[r2SCAN with spin–orbit coupling] tetragonal GaNiFeV in I-4m2: nickel orbital moment m_orb for S ∥ c = 0.011 μB, m_L(Ni) with spins along the a direction = 0.005 μB